First-principles data

| Compound | Symmetry | Theory | Remark | Result |
|---|---|---|---|---|
| triclinic C25H30Ag2B2F8N10O2 | P1 | r²SCAN+rVV10 | - | conventional cell volume (79 atoms) 736.3 Å³ |
| monoclinic ordered VSe1.25S0.75 | Cm | HSE06+D3(BJ) | doubtful: the cell isn't fully relaxed | conventional cell volume 450.0 Å³; number of atoms in the cell 24; volume per atom 18.75 Å³ |